Calculated properties

[HSE06] aluminium vanadate (AlVO4) (C2/m, no. 12), antisite Al on the vanadium sublattice: (-/+) CTL above the VBM = 1.65 eV, (-/+) CTL below the CBM = 2.22 eV, (2-/-) CTL above the VBM = 2.39 eV, (2-/-) CTL below the CBM = 1.49 eV
[PBEsol] LaCu2F6 (C2/m, no. 12), (010)-oriented surface, 8.1 Å film: largest atomic spin magnetic moment = 0.523 μB
[r2SCAN] Na2ZnSiS4 (I-4, no. 82): formation energy per atom = -1.14 eV/atom
[r2SCAN] ZrPdPtAu (I-4m2, no. 119): optical dielectric constant (real part, 633 nm) = 9.0, imaginary dielectric function ε2(633 nm) = 28